First-principles data

Lu2BiGaS6 [No. 11] by r2SCAN+rVV10 -> Bader volume averaged over Lu sites 13.6 Å^3, Bader volume averaged over Bi sites 22.6 Å^3, Bader volume averaged over Ga sites 13.0 Å^3, Bader volume averaged over S sites 29.3 Å^3
Zn2Ge3O8 [No. 212] by r2SCAN meta-GGA -> mean phonon frequency ⟨ω⟩ for Zn atoms 194 cm⁻¹, mean phonon frequency ⟨ω⟩ for Ge atoms 284 cm⁻¹, mean phonon frequency ⟨ω⟩ for O atoms 509 cm⁻¹
BaMnRhP2 [I-4m2] by OFR2 -> DOS near EF (about ±0.4 eV) 0.592 states/eV per atom
SrLaNi2P2 [No. 164] by r2SCAN meta-GGA -> ε2^inter(3 eV) 7.8, ε2^inter(5 eV) 5.6
Sr2PuNbO6 [No. 12] by r2SCAN meta-GGA -> Pu spin moment magnitude (with SOC) 4.07 μB, net spin magnetic moment including spin–orbit interaction 4.85 μB per formula unit
C6H8N12Zn [No. 2] by r2SCAN+rVV10 -> compression modulus 17 GPa
LaIr2In5 [No. 71] by r2SCAN meta-GGA -> real part of the dielectric function at 633 nm 0.53, dielectric loss factor ε″ at 633 nm wavelength 18
Zr6CuBi2 [No. 189] by r2SCAN meta-GGA -> Bader volume averaged over Zr sites 19.1 Å^3, Bader volume averaged over Cu sites 22.0 Å^3, Bader volume averaged over Bi sites 32.6 Å^3
K5TlMo4O16 [No. 10] by r2SCAN meta-GGA -> average Bader charge of K 0.88 e, average Bader charge of Tl 1.75 e, average Bader charge of Mo 2.70 e, average Bader charge of O -1.06 e
C11b MoGe2, (100) in-plane biaxial strain of -2.4% by r2SCAN meta-GGA -> c 7.995 Å, crystal density 9.185 g/cm³, avg. NN distance rNN 2.626 Å, smallest first-neighbour distance of molybdenum 2.674 Å, maximum distance from Mo to its first-shell neighbors 2.697 Å, perpendicular strain ε⊥ along the (100) normal 1.395 %; vs expt.: unstrained MoGe2 (β, I4/mmm): a = 3.313, c = 8.195 Å (X-ray diffraction); unstrained MoGe2 (β, MoSi2 type, I4/mmm): density 8.91 g/cm³ (X-ray)
Na(N2H4)2(BH4) [No. 9] by r2SCAN meta-GGA -> wavenumber of the most intense Raman band 2339 cm⁻¹, % of total integrated Raman intensity in the dominant peak 12, differential Raman cross section per unit volume of the strongest line 68 ×10⁻⁹ per cm per sr, summed Raman efficiency ΣS_i (all peaks) 550 ×10⁻⁹ per cm per sr, orientationally averaged clamped-ion permittivity 2.34
Sc2HfZrN4 [No. 10] by r2SCAN meta-GGA -> visible light transmission (VLT) through a 10 nm film 90 %, hyperbolic window width 0.00 eV, average interband contribution to Im(ε) in the 800–2500 nm range 1.5
SrAuAs(11-20) surface [No. 187], thickness t = 8.9 Å by HSE06 hybrid DFT -> surface electron affinity χ 3.20 eV
Zr5Ga4 [P63/mcm] by r2SCAN meta-GGA -> Zr 4d PDOS at EF (states/eV/Zr atom) 1.13, Ga 4s PDOS at EF (states/eV/Ga atom) 0.017, Ga 4p PDOS at EF (states/eV/Ga atom) 0.41
ordered Ag2In2.5Ga0.5 [No. 12] by r2SCAN meta-GGA -> Bader volume averaged over Ag sites 20.7 Å^3, Bader volume averaged over In sites 23.4 Å^3, Bader volume averaged over Ga sites 17.0 Å^3
K2HgSnTe2Se2 [No. 42] by r2SCAN+rVV10 shifted to the HSE06 gap -> calculated absorption onset energy minus bandgap 0.24 eV, photon energy hν at the 10 per micron onset of direct absorption 2.51 eV, absorption coefficient at 589 nm from direct transitions 6.1 per μm, ideal solar conversion efficiency of a 0.5 micron thick PV cell without phonon-assisted absorption 23.6 %
C20H22O4 [No. 5] by r2SCAN+rVV10 -> shear modulus G 4.8 GPa, Young modulus 12.6 GPa, Poisson's ratio 0.32, crystal density 1.34 g/cm³, K 11.6 GPa, elastic anisotropy (universal index) 1.5
a-IGTO (Ga:In:Sn = 48:28:24) by r2SCAN+rVV10 (remark: a learned potential made the glass) -> cv (harmonic, 100 K) 0.173 J/g·K, cv (harmonic, 150 K) 0.259 J/g·K, cv (harmonic, 200 K) 0.325 J/g·K, cv (harmonic, 250 K) 0.376 J/g·K, cv (harmonic, 300 K) 0.412 J/g·K, cv (harmonic, 400 K) 0.460 J/g·K
Be2PbS3 [No. 164] by r2SCAN meta-GGA -> DOS near EF (about ±0.2 eV) 0.067 states/eV per atom
Eu4Cl9 [No. 15] by HSE06 hybrid DFT -> calculated Eg (one spin channel) 6.85 eV
Sc2Te3 [R-3] by r2SCAN+rVV10 and r2SCAN -> band center of the strongest IR absorption 187 cm⁻¹, intensity of the strongest IR band 1105 km/mol, IR intensity summed over all modes 2993 km/mol, highest LO frequency of the IR-active modes 281 cm⁻¹
F-43m CuCl(110) on F-43m BeSe(110) by r2SCAN+rVV10 (remark: this method missed its lab check) -> valence band offset ΔEv (positive if lower in BeSe) 0.72 eV, conduction band offset ΔEc (positive if lower in BeSe) -1.33 eV
trirutile MgTa2O6, O 1s core level by HSE06 hybrid DFT -> EB measured from E_VBM 526.91 eV
Hf2Ni3Si [No. 194] by r2SCAN meta-GGA -> compression modulus 192 GPa
RhPd3Pt3 [R-3] by r2SCAN meta-GGA -> 4d-projected electron count per Rh site in the occupied bands 8.1, Rh 4d-band center vs. EF (occupied states) -2.67 eV, 4d-projected electron count per Pd site in the occupied bands 9.2, Pd 4d-band center vs. EF (occupied states) -2.82 eV, 5d-projected electron count per Pt site in the occupied bands 8.9, Pt 5d-band center vs. EF (occupied states) -3.34 eV
Ba2CaP2 [No. 14] by r2SCAN with spin–orbit coupling -> energy separation of the spin-split valence bands 0.00 meV, valence-band spin-splitting strength αv 0.00 eV Å, conduction-band spin splitting 0.00 meV, k-linear conduction-band spin-splitting coefficient 0.00 eV Å
Nb3CrMn8 [Cm] by r2SCAN meta-GGA -> total magnetic moment per atom 0.74 μB/atom
NaPtIO6 [No. 163] by r2SCAN meta-GGA -> energy above the convex hull 0.0 meV atom⁻¹, cohesion energy 3.54 eV per atom, crystal density 6.22 g/cm³, formation energy per atom including spin-orbit coupling -0.757 eV per atom
ZrNbSe4 [No. 10] by MACE-MPA-0 (machine-learned potential) (remark: doubtful: it includes the strain energy of another functional's geometry) -> heat of formation -1.05 eV per atom
Ag3Au4Ge [I4/mmm] by r2SCAN meta-GGA -> electronic density of states N(EF) with SO coupling 0.28 per eV per atom
Ca4Ni3Bi8 [No. 115] by r2SCAN+rVV10 -> free-carrier plasma frequency 4.92 eV, r.m.s. Fermi speed 6.45 ×10⁵ m/s, resistivity–mean free path product (ρλ) 15.3 ×10⁻¹⁶ Ω m², ħω_p,min 1.45 eV, maximum plasma energy ħω_p 5.93 eV, resistivity scaling figure of merit ρλ for the best axis 10.8 ×10⁻¹⁶ Ω m²
Ta2Ni2Au [P4/mbm] by r2SCAN meta-GGA -> C11 331 GPa, C12 151 GPa, C13 205 GPa, C33 293 GPa, C44 110 GPa, C66 119 GPa